Computed values

According to r²SCAN, H-terminated diamond(001) contacted by Ir2Si has a specific interface energy γ_i of 2.13 J/m². At the r²SCAN level, GaP(001) contacted by NiSb shows a specific interface energy γ_i of 1.01 J/m². According to r²SCAN, diamond(110) contacted by Nb3Pb has a specific interface energy γ_i of 2.80 J/m². At the r²SCAN level, TiAl on diamond(001) shows a specific interface energy γ_i of 2.87 J/m².